Calculated properties

r²SCAN+rVV10 run on CrP2S6 (R3, rhombohedral) finished: shortest P–S bond length = 2.03 Å, shortest Cr–S bond length = 2.41 Å
r²SCAN+rVV10 run on Sr(OH)Br·4H2O (P-1, triclinic) finished: shortest O–H bond length = 0.97 Å, shortest H–Br bond length = 2.32 Å, shortest Sr–O bond length = 2.56 Å
DFT-r2SCAN run on NaAgCu2Cl4 (I-42m) finished: shortest Cu–Cl bond length = 2.33 Å, shortest Ag–Cl bond length = 2.59 Å, shortest Na–Cl bond length = 2.65 Å
DFT-r2SCAN run on CaCuScSeS2 (Cmcm, orthorhombic) finished: shortest Cu–S bond length = 2.27 Å, shortest Cu–Se bond length = 2.42 Å, shortest Sc–S bond length = 2.61 Å, shortest Ca–S bond length = 2.93 Å
r²SCAN+rVV10 run on C14H10N2O (P-1, triclinic) finished: shortest H–N bond length = 1.04 Å, shortest C–H bond length = 1.08 Å, shortest C–O bond length = 1.25 Å, shortest C–N bond length = 1.33 Å, C–C nearest-neighbor distance = 1.36 Å
DFT-r2SCAN run on Dy2MoO6 (C2/c, monoclinic) finished: shortest Mo–O bond length = 1.79 Å, shortest Dy–O bond length = 2.17 Å
DFT-r2SCAN run on ZrPd2Pt (Cmcm) finished: Pd–Pd nearest-neighbor distance = 2.79 Å, shortest Pd–Pt bond length = 2.79 Å, shortest Zr–Pt bond length = 2.82 Å
DFT-r2SCAN run on NbMn2Ni9 (P4/mmm) finished: shortest Mn–Ni bond length = 2.49 Å, Ni–Ni nearest-neighbor distance = 2.51 Å, shortest Nb–Ni bond length = 2.54 Å
r²SCAN+rVV10 run on Cs6I3Cl2F (C2/m, monoclinic) finished: shortest Cs–F bond length = 3.11 Å, shortest Cs–Cl bond length = 3.45 Å, shortest Cs–I bond length = 3.72 Å
DFT-r2SCAN run on Sc2Ru3In (Cmmm, orthorhombic) finished: shortest Sc–Ru bond length = 2.75 Å, shortest Ru–In bond length = 2.76 Å
r²SCAN+rVV10 run on Cs2Cu2NbTe4 (C222, orthorhombic) finished: shortest Cu–Te bond length = 2.63 Å, shortest Nb–Te bond length = 2.67 Å, shortest Cs–Te bond length = 3.84 Å
r²SCAN+rVV10 run on K2B2Se7 (C2/c) finished: shortest B–Se bond length = 2.04 Å, shortest K–Se bond length = 3.28 Å
DFT-r2SCAN run on Sr4CaZn (P4/mmm) finished: shortest Sr–Zn bond length = 3.40 Å, Sr–Sr nearest-neighbor distance = 3.70 Å, Ca–Ca nearest-neighbor distance = 4.03 Å
DFT-r2SCAN run on Ba4Hf3TiO12 (Amm2, orthorhombic) finished: shortest Ti–O bond length = 1.84 Å, shortest Hf–O bond length = 2.08 Å, shortest Ba–O bond length = 2.83 Å
r²SCAN+rVV10 run on Ba4TiAs4 (P42/nmc) finished: shortest Ti–As bond length = 2.48 Å, shortest Ba–As bond length = 3.34 Å
DFT-r2SCAN run on V3Sb4 (C2/m) finished: V–V nearest-neighbor distance = 2.67 Å, shortest V–Sb bond length = 2.69 Å
DFT-r2SCAN run on TiCo5Al4 (P4/mmm, tetragonal) finished: shortest Co–Al bond length = 2.46 Å, shortest Ti–Co bond length = 2.51 Å
DFT-r2SCAN run on Sr2RhIr2 (Immm, orthorhombic) finished: Ir–Ir nearest-neighbor distance = 2.44 Å, shortest Rh–Ir bond length = 2.67 Å, shortest Sr–Rh bond length = 3.10 Å
DFT-r2SCAN run on Sc6Rh2Zn (Immm) finished: shortest Sc–Rh bond length = 2.54 Å, shortest Sc–Zn bond length = 2.88 Å
r²SCAN+rVV10 run on C28H28O2P2 (P-1, triclinic) finished: shortest C–H bond length = 1.08 Å, C–C nearest-neighbor distance = 1.39 Å, shortest P–O bond length = 1.50 Å
DFT-r2SCAN run on Fe3Co4Pt (P4/mmm) finished: shortest Fe–Co bond length = 2.43 Å, shortest Co–Pt bond length = 2.56 Å
DFT-r2SCAN run on VCrRu (P4/nmm, tetragonal) finished: shortest V–Ru bond length = 2.48 Å, Cr–Cr nearest-neighbor distance = 2.51 Å
DFT-r2SCAN run on Lu5In3 (P63/mcm) finished: shortest Lu–In bond length = 3.08 Å
r²SCAN+rVV10 run on Sn2Sb (I4/mmm, tetragonal) finished: shortest Sn–Sb bond length = 3.19 Å